Calculated properties

Al3GdSn (I4mm) | DFT (r2SCAN) | elastic stiffness constant C44 -20.42 GPa | maximum local spin moment 7.240 Bohr magnetons
CrMnCo4Al2 (P4/mmm) | DFT (PBEsol) | elastic stiffness constant C44 159.9 GPa | Poisson's ratio from the Hill-averaged bulk and shear moduli 0.298 | polycrystalline longitudinal sound velocity 6.924 km s⁻¹ | isotropic aggregate VS 3.712 km s⁻¹ | θD from elastic constants 552.0 K
SrTlAlSe4 (P4/nbm) | MACE-MPA-0 (machine-learned potential) | elastic stiffness constant C44 10.56 GPa | Poisson's ratio from the Hill-averaged bulk and shear moduli 0.284 | polycrystalline longitudinal sound velocity 3.099 km s⁻¹ | isotropic aggregate VS 1.701 km s⁻¹ | θD from elastic constants 180.5 K
Sc3Pt2Zn (P4/mmm) | hybrid DFT (HSE06) | elastic stiffness constant C44 61.85 GPa | Poisson's ratio from the Hill-averaged bulk and shear moduli 0.288 | polycrystalline longitudinal sound velocity 4.561 km s⁻¹ | isotropic aggregate VS 2.489 km s⁻¹ | θD from elastic constants 314.9 K
O6Os2Sr (P-31m) | DFT (PBEsol) | elastic stiffness constant C44 37.65 GPa | Poisson's ratio from the Hill-averaged bulk and shear moduli 0.339 | polycrystalline longitudinal sound velocity 4.412 km s⁻¹ | isotropic aggregate VS 2.176 km s⁻¹ | θD from elastic constants 303.6 K
Ca2MgTe3 (P-3m1) | PET-OMAD-S (machine-learned potential) | elastic stiffness constant C44 31.86 GPa | Poisson's ratio from the Hill-averaged bulk and shear moduli 0.239 | polycrystalline longitudinal sound velocity 4.130 km s⁻¹ | isotropic aggregate VS 2.418 km s⁻¹ | θD from elastic constants 259.2 K
TaCo (P4/mmm) | SevenNet-l3i5 (machine-learned potential) (remark: doubtful: it relaxed to a cell whose proportions differ from the given one's by over 8%) | elastic stiffness constant C44 51.84 GPa | Poisson's ratio from the Hill-averaged bulk and shear moduli 0.441 | polycrystalline longitudinal sound velocity 4.333 km s⁻¹ | isotropic aggregate VS 1.412 km s⁻¹ | θD from elastic constants 197.0 K
AgCuSc2 (P4/mmm) | DFT (PBEsol) | elastic stiffness constant C44 52.38 GPa | orientationally averaged unscreened plasma frequency 4.623 eV | ħω_p,ab 4.669 eV | intraband plasma frequency ωp (E ∥ c) 4.531 eV | direction-averaged ρλ 10.91 10⁻¹⁶ Ω m² | (ρλ)_ab 10.58 10⁻¹⁶ Ω m²